DFT results

Within r2SCAN, the neutral beryllium vacancy in orthorhombic BeGeN2 (space group Pna21, No. 33) (Be-rich) is found to have a formation energy E_f of 7.30 eV.
Within vdW-DF, ZrVSe4 (space group P2/m) is found to have a magnetic moment of 0.19 μ_B/atom.